Simulation summary

When P-3m1 Cs2PtC2(10-10) on P63mc GaN(11-20) is calculated with r²SCAN+rVV10, the work of separation is 0.32 J m⁻², the minimum atom–atom distance between film and substrate is 3.34 Å and the interfacial dipole is -1.44 eV.

When ZnMnF6 (R-3) is calculated with GW (G₀W₀@r²SCAN), the calculated lowest direct bandgap is 5.48 eV, the calculated energy gap including spin-orbit interaction is 5.49 eV, the magnitude of the valence-band-edge exchange splitting is 0.92 eV, the absolute energy difference between the majority- and minority-spin CBMs is 0.48 eV, the Z(VBM) is 0.72 and the quasiparticle renormalization factor Z at the CBM is 0.72.

We ran GW (G₀W₀@PBE) on Tl2SrZn2S4 (C2/m) and found that its calculated electronic band gap is 2.76 eV.

We ran r²SCAN on FeRh2Pt (P4/mmm) and found that its saturation magnetisation μ_0M_s is 0.90 T and its spin polarization P at the Fermi energy is 13 %.

We ran r²SCAN+U on In2AlCrO6 (R3) and found that its In 5s orbital occupancy per atom is 0.5, its In 5s-band center vs. VBM (occupied states) is -5.57 eV, its In 5p orbital occupancy per atom is 0.7, its In 5p-band center vs. VBM (occupied states) is -3.98 eV, its Al 3p orbital occupancy per atom is 0.6 and its Al 3p-band center vs. VBM (occupied states) is -4.54 eV.

When Al3BSb2As2 (Amm2) is calculated with r²SCAN, the ΔHf is -0.12 eV/atom.

When MgRhPtSn (I-4m2) is calculated with r²SCAN, the σ_abs/V for a small spherical nanoparticle in water at λ = 400–700 nm is 17 μm²/μm³ and the σ_abs/V for a small spherical nanoparticle in water at λ = 700–1350 nm is 6.6 μm²/μm³.

When C6H4Br2S (P2_1/c) (pressurized to 1.5 GPa) is calculated with RS-DDH, the calculated electronic band gap is 4.19 eV.

When AgSeF5 (Cc) is calculated with r²SCAN (remark: signs depend on the cell's orientation), the second harmonic generation (SHG) coefficient d33 is 0.95 pm/V, the second harmonic generation (SHG) coefficient d11 is -0.39 pm/V, the second harmonic generation (SHG) coefficient d13 is 0.32 pm/V, the second harmonic generation (SHG) coefficient d31 is -0.27 pm/V, the second harmonic generation (SHG) coefficient d12 is -0.26 pm/V and the second harmonic generation (SHG) coefficient d32 is 0.15 pm/V.

We ran r²SCAN, without spin-orbit coupling, at 300 K on zinc blende magnesium sulfide and found that its electron density-of-states effective mass is 0.28 mₑ and its density of states effective mass of holes mdh is 6.20 mₑ.

We ran r²SCAN+rVV10 on Tl9GdSe6 (I4/m) and found that its average volume of thallium atoms by Bader partitioning is 28.1 Å3, its average volume of gadolinium atoms by Bader partitioning is 17.3 Å3 and its average volume of selenium atoms by Bader partitioning is 31.4 Å3.

We ran r²SCAN on V6Mn5Ru (Immm) and found that its m(Ru) is 0.75 Bohr magnetons.

When Li4BiMnO6 (C2) is calculated with r²SCAN+U, the E(VB) − E(VB−1) in the spin channel of the valence-band maximum is 1.60 eV.

When Na2ZnGe2S6 (Cc) is calculated with r²SCAN, the Na-projected mean phonon frequency is 128 cm⁻¹, the Zn-projected mean phonon frequency is 144 cm⁻¹, the Ge-projected mean phonon frequency is 211 cm⁻¹ and the S-projected mean phonon frequency is 243 cm⁻¹.

We ran r²SCAN+rVV10 on LiTlHgTe2 (C2/m) and found that its calculated min. direct gap (incl. SOC) is 1.04 eV.

We ran PET-OMat-S (machine-learned potential) on Ti2Co3Ni4Al5 (P4mm) and found that its shear modulus (VRH average) is 62.42 GPa, its Hill-averaged Young's modulus is 165.9 GPa, its elastic tensor component C11 is 199.3 GPa, its elastic tensor component C12 is 133.4 GPa, its elastic tensor component C13 is 146.4 GPa and its elastic tensor component C33 is 211.0 GPa.